Simulation summary

r2SCAN, quasi-harmonic to first order, at constant pressure, with the electrons' part, if any run on chalcopyrite zinc silicon phosphide (ZnSiP2) finished: heat capacity at constant pressure at 300 K (r2SCAN) = 83.6 J/(mol K)
DFT (r2SCAN) run on CoNiIr (space group Cmcm) finished: E_hull = 69 meV/atom, E_coh = 5.45 eV atom⁻¹, density of states at the Fermi energy = 1.02 per eV per atom, Sommerfeld parameter γ from the bare DOS at EF = 7.23 mJ/(mol K²), volumetric mass density = 14.2 g/cc, SOC-corrected formation energy = 0.045 eV atom⁻¹
DFT (r2SCAN) run on RhCuGe (space group P4/nmm, no. 129) finished: E_hull = 55 meV/atom, E_coh = 4.72 eV atom⁻¹, density of states at the Fermi energy = 0.14 per eV per atom, Sommerfeld parameter γ from the bare DOS at EF = 0.99 mJ/(mol K²), volumetric mass density = 9.85 g/cc
PET-OMAD-S (machine-learned potential) run on NbWMo2 (space group P4/mmm) finished: S(298.15 K) = 119.36 J/(mol K)
DFT (r2SCAN) run on BaPtSbO6 (space group P312, no. 149) finished: E_hull = 52 meV/atom, E_coh = 4.62 eV atom⁻¹, density of states at the Fermi energy = 0.14 per eV per atom, Sommerfeld parameter γ from the bare DOS at EF = 2.88 mJ/(mol K²), volumetric mass density = 6.48 g/cc, SOC-corrected formation energy = -1.597 eV atom⁻¹
DFT (r2SCAN) run on Zr3Ti2Zn (space group P4/mmm, no. 123) finished: E_hull = 34 meV/atom, E_coh = 4.72 eV atom⁻¹, density of states at the Fermi energy = 1.15 per eV per atom, Sommerfeld parameter γ from the bare DOS at EF = 16.20 mJ/(mol K²), volumetric mass density = 6.03 g/cc
PBEsol+DMFT run on TaNbAl (space group I4mm) finished: Sommerfeld coefficient = 8.367 mJ/(mol K²)
PET-OMAD-S (machine-learned potential) run on TeO3 (space group R-3c) finished: lowest q = 0 optical phonon frequency ν_opt (minus sign if imaginary) = 165.6 1/cm, linear CTE α_avg (300 K) = 10.74 ppm/°C, in-plane (⊥ c) coefficient of linear thermal expansion at 300 K = 14.76 ppm/°C, linear thermal expansivity along c at 300 K = 2.683 ppm/°C, Grüneisen γ(300 K) = 1.053, molar heat capacity at constant pressure and 300 K = 75.72 J/(mol K)